First-principles data

r2SCAN predicts that ScMoB3 (space group No. 63) has a resistivity times mean free path along worst axis of 29.7 ×10⁻¹⁶ Ω m².
r2SCAN predicts that AlB2-type terbium diboride has a resistivity times mean free path along worst axis of 15.1 ×10⁻¹⁶ Ω m².
r2SCAN gives La2RhIrAs2O2 (space group No. 115) a resistivity times mean free path along worst axis of 661 ×10⁻¹⁶ Ω m².
r2SCAN gives CaMgIn (space group P63/mmc) a resistivity times mean free path along worst axis of 25.6 ×10⁻¹⁶ Ω m².
r2SCAN predicts that Y6PtAs2Se3 (space group No. 12) has a resistivity times mean free path along worst axis of 45.1 ×10⁻¹⁶ Ω m².
r2SCAN predicts that TaAgAl (space group No. 11) has a resistivity times mean free path along worst axis of 17.3 ×10⁻¹⁶ Ω m².
r2SCAN gives ZrSnS2 (space group No. 166) a resistivity times mean free path along worst axis of 24.2 ×10⁻¹⁶ Ω m².
r2SCAN gives ZrCoZn3 (space group No. 11) a resistivity times mean free path along worst axis of 28.6 ×10⁻¹⁶ Ω m².
r2SCAN predicts that SrRhO3 (space group No. 63) has a resistivity times mean free path along worst axis of 306 ×10⁻¹⁶ Ω m² and a spin polarisation of current of -100 %.
r2SCAN gives HfFeAs (space group No. 62) a resistivity times mean free path along worst axis of 36.1 ×10⁻¹⁶ Ω m².
r2SCAN predicts that YRu2AlC (space group No. 63) has a resistivity times mean free path along worst axis of 29.8 ×10⁻¹⁶ Ω m².
r2SCAN predicts that Y2Ru3Si (space group No. 194) has a resistivity times mean free path along worst axis of 19.8 ×10⁻¹⁶ Ω m² and a spin polarisation of current of -27 %.
r2SCAN gives Nb4Mn2In5 (space group No. 10) a resistivity times mean free path along worst axis of 102 ×10⁻¹⁶ Ω m².
r²SCAN+rVV10 gives Tl3Pu2HfSe6 (space group No. 12) a resistivity times mean free path along worst axis of 486 ×10⁻¹⁶ Ω m² and a spin polarisation of current of 100 %.
r2SCAN predicts that CaNi2Cu10 (space group No. 69) has a resistivity times mean free path along worst axis of 13.2 ×10⁻¹⁶ Ω m².
r2SCAN gives CaSc5Au6 (space group No. 71) a resistivity times mean free path along worst axis of 17.2 ×10⁻¹⁶ Ω m².
r2SCAN predicts that ordered BaAu2Ge0.5Si1.5 (space group No. 115) has a resistivity times mean free path along worst axis of 33.6 ×10⁻¹⁶ Ω m².
r2SCAN gives LaPd2Sn2 (space group C2/m) a resistivity times mean free path along worst axis of 15.9 ×10⁻¹⁶ Ω m².
r2SCAN gives DyAl2Si2 (space group No. 164) a resistivity times mean free path along worst axis of 103 ×10⁻¹⁶ Ω m².
r2SCAN gives ordered ScHf0.5Zr0.5P2 (space group No. 10) a resistivity times mean free path along worst axis of 14.9 ×10⁻¹⁶ Ω m².
r2SCAN gives Cs3Cu8Se6 (space group No. 12) a resistivity times mean free path along worst axis of 580 ×10⁻¹⁶ Ω m².
r2SCAN gives La6AuZn2 (space group Fmmm) a resistivity times mean free path along worst axis of 30.0 ×10⁻¹⁶ Ω m² and a spin polarisation of current of 9 %.
r2SCAN predicts that CuZnS2 (space group R3m) has a resistivity times mean free path along worst axis of 24.2 ×10⁻¹⁶ Ω m².
r2SCAN gives Sr2AuGa7 (space group No. 99) a resistivity times mean free path along worst axis of 32.6 ×10⁻¹⁶ Ω m².